Ge2Sn3C3 (Pm), +0.75% uniaxial strain along [100] by TASK → density of states within about 0.2 eV of the Fermi level 0.031 states/eV per atom
Au12Zn6Ge (R-3) by r²SCAN → volume 17 Å³ per atom
PbSO4 (Pnma), p-type carriers by HSE06 with spin–orbit coupling → highest power factor over relaxation time (with a coefficient of at least 100 microvolt per K, 300 K) 14 ×10¹⁰ W/(m K² s)
La4Bi2AsSe (P2/m) by r²SCAN+rVV10 → permittivity at 633 nm (ε1) 8.6, permittivity at 633 nm (ε2) 7.6
Cs4AgCd3F12 (I4/mmm) by r²SCAN → energy above hull 19 meV/atom, cohesive energy 3.52 eV/atom, density 5.58 g/cm³
SrBiO3 (C2/m) by r²SCAN with spin–orbit coupling (remark: The undoped crystal's own electrons and holes change the coefficient by 10 μV/K or more up to 10¹⁸ per cm³ at 600 K and up to 10¹⁹ at 900 K, and the second set's often at heavier doping and lower temperature too. Those values, of which some even have their sign reversed, hang on the gap, and on giving electrons and holes the same relaxation time. r2SCAN usually makes a gap too narrow. HSE06 gives these bands a gap of 0.97 eV) → undoped Seebeck coefficient with scattering by density of states (300 K) -894 μV/K, undoped Seebeck coefficient with scattering by density of states (600 K) -452 μV/K, undoped Seebeck coefficient with scattering by density of states (900 K) -306 μV/K
tetragonal BaTiO3 (100)/cubic BaSnO3 (100) interface by r²SCAN+rVV10 → work of separation 2.83 J/m², shortest distance across 2.07 Å, interface dipole -2.55 eV
Pb2V2O5(SeO3)2 (P-1) by r²SCAN → energy above hull 0.0 meV/atom, cohesive energy 4.71 eV/atom, density 5.88 g/cm³, formation energy with spin-orbit coupling -1.654 eV/atom [measured: density = 5.914 g/cm³ (triclinic, from X-ray cell)]
Pm-3m SrTiO3(100) on R-3m NaInS2(10-14) by r²SCAN+rVV10 with HSE06 band edges → valence offset (film less substrate) -0.802 eV, conduction offset (film less substrate) -0.271 eV
Ag3BO3 (R-3c) by r²SCAN with spin–orbit coupling (remark: The undoped crystal's own electrons and holes change the coefficient by 10 μV/K or more up to 10¹⁸ per cm³ at 900 K, and the second set's often at heavier doping and lower temperature too. Those values hang on the gap, and on giving electrons and holes the same relaxation time. r2SCAN usually makes a gap too narrow. HSE06 gives these bands a gap of 2.20 eV) → undoped conductivity over relaxation time (900 K) 0.0096 ×10¹⁸ per Ω m s
C5H6N2O2S (P-1) by r²SCAN+rVV10 → mean electron effective mass 2.60 electron masses
Li2PmSmSe4 (P2/m) by r²SCAN → nearest neighbours (Li–Se) 2.87 Å, nearest neighbours (Sm–Se) 2.92 Å, nearest neighbours (Pm–Se) 2.93 Å